Simulation summary

r²SCAN gives MgHfRhIn (space group #99) a small-sphere absorption in water over the 400–700 nm range of 12 μm²/μm³ and a small-sphere absorption in water over the 700–1350 nm range of 4.0 μm²/μm³.
r²SCAN predicts that Mg₂Ni₃Si₅ (space group #36) has a small-sphere absorption in water over the 400–700 nm range of 11 μm²/μm³ and a small-sphere absorption in water over the 700–1350 nm range of 5.4 μm²/μm³.
r²SCAN predicts that BaPdPtZn (space group #160) has a small-sphere absorption in water over the 400–700 nm range of 21 μm²/μm³ and a small-sphere absorption in water over the 700–1350 nm range of 7.4 μm²/μm³.
r²SCAN predicts that La₃Sn₅ (space group #63) has a small-sphere absorption in water over the 400–700 nm range of 13 μm²/μm³ and a small-sphere absorption in water over the 700–1350 nm range of 4.9 μm²/μm³.
r²SCAN predicts that Sr₃Zn₂ (space group #127) has a small-sphere absorption in water over the 400–700 nm range of 57 μm²/μm³ and a small-sphere absorption in water over the 700–1350 nm range of 5.1 μm²/μm³.
r²SCAN gives MgHfNi₂ (space group #123) a small-sphere absorption in water over the 400–700 nm range of 19 μm²/μm³ and a small-sphere absorption in water over the 700–1350 nm range of 8.3 μm²/μm³.
r²SCAN gives Sr₃Rh₄Ge₄ (space group #71) a small-sphere absorption in water over the 400–700 nm range of 22 μm²/μm³ and a small-sphere absorption in water over the 700–1350 nm range of 5.2 μm²/μm³.
r²SCAN gives Ca₃MgAl₃Ge₂ (space group #189) a small-sphere absorption in water over the 400–700 nm range of 14 μm²/μm³ and a small-sphere absorption in water over the 700–1350 nm range of 4.2 μm²/μm³.
r²SCAN predicts that antiperovskite Ti₃InC has a small-sphere absorption in water over the 400–700 nm range of 11 μm²/μm³ and a small-sphere absorption in water over the 700–1350 nm range of 4.9 μm²/μm³.
r²SCAN gives CaMg3Rh2 (space group P6/mmm) a small-sphere absorption in water over the 400–700 nm range of 23 μm²/μm³ and a small-sphere absorption in water over the 700–1350 nm range of 6.7 μm²/μm³.
r²SCAN predicts that Mg₃AgAu (space group #12) has a small-sphere absorption in water over the 400–700 nm range of 11 μm²/μm³ and a small-sphere absorption in water over the 700–1350 nm range of 2.6 μm²/μm³.
r²SCAN gives Pd7Pt2In3 (space group Fmmm) a small-sphere absorption in water over the 400–700 nm range of 18 μm²/μm³ and a small-sphere absorption in water over the 700–1350 nm range of 4.9 μm²/μm³.
r²SCAN predicts that Sr₂AgAuP₂ (space group #187) has a small-sphere absorption in water over the 400–700 nm range of 8.8 μm²/μm³ and a small-sphere absorption in water over the 700–1350 nm range of 1.8 μm²/μm³.
r²SCAN gives ZnAuO₂ (space group #166) a small-sphere absorption in water over the 400–700 nm range of 30 μm²/μm³ and a small-sphere absorption in water over the 700–1350 nm range of 18 μm²/μm³.
r²SCAN gives SrPt₂In₂ (space group #12) a small-sphere absorption in water over the 400–700 nm range of 25 μm²/μm³ and a small-sphere absorption in water over the 700–1350 nm range of 5.0 μm²/μm³.
r²SCAN gives HfPdPt (space group #164) a small-sphere absorption in water over the 400–700 nm range of 16 μm²/μm³ and a small-sphere absorption in water over the 700–1350 nm range of 7.5 μm²/μm³.